- NbScSn [P4/nmm]: r²SCAN conventional cell volume (6 atoms) 129.7 Å³
- NaPdPtZn3 [P6/mmm]: r²SCAN unit-cell volume 205.3 Å³, number of formula units Z 2
- GaLuNi [Pnma]: r²SCAN unit cell volume 201.4 Å³, number of formula units Z 4
- Eu6SbZn23 [Fm-3m]: PBE+U unit-cell volume 2410 Å³, number of atoms in the cell 120
- Br2Mn [P-3m1]: GGA-PBE volume of the unit cell 94.17 Å³, number of atoms in the cell 3
- HfTa2O7 [C2/c]: r2SCAN+rVV10 unit cell volume (40 atoms) 482.0 Å³, volume per atom 12.05 Å³
- ordered In0.5Ga0.5P [R-3m]: AM05 unit cell volume (hexagonal axes, 12 atoms) 219.3 Å³
- Al5As5GaP [P3m1]: SCAN cell volume V 269.2 Å³, number of atoms in the cell 12, volume per atom 22.43 Å³
- Ta2NbAsO10 [Pm]: MACE-MPA-0 (machine-learned potential) unit cell volume 193.6 Å³, number of formula units Z 1, volume per atom 13.83 Å³
- AuC32Cl6SSc8Zr28 [P3m1]: r²SCAN unit cell volume 1092 Å³, number of atoms in the cell 76
- RbLiCdSe2 [I-4m2]: HSE volume of the unit cell (Z = 2) 274.8 Å³
- Zr3P6O17F8 [P21/m]: r2SCAN+rVV10 unit cell volume (Z = 2) 918.0 Å³